chalcopyrite silver aluminium diselenide; DFT-PBEsol; cell volume 385.2 Å³; number of formula units Z 4
alpha-RbN3 [I4/mcm]; r²SCAN+rVV10; cell volume (16 atoms) 288.0 Å³
tetragonal Pb3Zr2S7 [I4/mmm, no. 139]; PET-OMat-S (machine-learned potential); cell volume (24 atoms) 613.2 Å³; volume per atom 25.55 Å³
zinc blende indium mononitride; PBEsol+D3(BJ); cell volume (8 atoms) 124.5 Å³; volume per atom 15.56 Å³
hexagonal CsKMg2Cl6 [P-6m2, no. 187]; r²SCAN+rVV10; cell volume 262.3 Å³; number of formula units Z 1
monoclinic LuScAl4S8 [C2/m, no. 12]; DFT-PBEsol; cell volume 540.8 Å³; number of formula units Z 2
Ti4Os3 [R-3]; DFT (r2SCAN); cell volume (hexagonal axes) 624.5 Å³; number of formula units Z 6
hexagonal CaNi2Al [P6_3/mmc, no. 194]; DFT (r2SCAN); cell volume (Z = 2) 144.0 Å³; volume per atom 18.00 Å³
tetragonal BaPbHf2O6 [P4/mmm, no. 123]; MACE-MPA-0+D3(BJ) (machine-learned potential); cell volume 144.0 Å³; number of formula units Z 1; volume per atom 14.40 Å³
monoclinic BiCdO2F [P2_1/m, no. 11]; DFT (r2SCAN); cell volume 163.1 Å³; number of formula units Z 2; volume per atom 16.31 Å³
orthorhombic BaCu5As3 [Cmcm, no. 63]; DFT (r2SCAN); cell volume 619.2 Å³; number of formula units Z 4
SrSn3S4 [R-3m]; SevenNet-0 (machine-learned potential); cell volume (hexagonal axes) 621.8 Å³; number of atoms in the cell 24; volume per atom 25.91 Å³